DFT results

| Formula | Space group | System | Theory | Remark | Result |
|---|---|---|---|---|---|
| monoclinic Nb2Pd6Ru | C2/m | - | r2SCAN | - | reflectance at 450 nm 60 %; reflectance at 550 nm 61 %; reflectance at 633 nm 61 %; reflectance at 650 nm 60 % |
| tetragonal BPtRh2Sc | P4/mmm | - | r2SCAN | metallic, and in good metals electrons carry most of the heat | B/G ratio 2.37; longitudinal elastic wave velocity (vl) 5.56 km/s; transverse wave speed cT 2.89 km/s; Debye velocity 3.24 km/s; Debye temperature (ΘD) 399 K; minimum lattice thermal conductivity 1.1 W/(m·K) |
| orthorhombic Ca3SeTe2 | Immm | holes | HSE06 + SOC | - | largest ratio of power factor to scattering time at 300 K with a thermopower of at least 100 μV/K in magnitude 2.9 ×10¹⁰ W/(m K² s) |
| rhombohedral Co3Rh2Ru2 | R3m | - | PET-OMat-S (machine-learned potential) | - | bulk modulus B 198 GPa |
| hexagonal Ca3CuGa3Ge2 | P-62m | - | r2SCAN | - | electronic density of states at the Fermi level N(EF) 0.19 per eV per atom |
| monoclinic O2PbTi | P2/m | - | r2SCAN+U+rVV10 | - | site magnetic moment (max.) 0.09 μB; saturation magnetic polarisation Js 0.00 T; abs(P(EF)) 19 %; energy by which FM order is favored over the best competing order 6 meV per magnetic atom |
| monoclinic Co2FePt4Ru2 | Cm | - | r2SCAN | - | calculated band-gap energy 0.00 eV |
| cubic B6Co21Cr2 | Fm-3m | - | r2SCAN | - | logarithmic volume derivative of the magnetic moment 1.64; incompressibility K 214 GPa |